Q: What does r2SCAN+rVV10 give for YMgSb (No. 139)?
A: The energy above hull is 62 meV/atom, the cohesive energy is 3.86 eV/atom, the states at Fermi level is 0.34 per eV per atom, the unenhanced Sommerfeld coefficient is 2.43 mJ/(mol K²), the density is 5.25 g/cm³ and the formation energy with spin-orbit coupling is -0.874 eV/atom.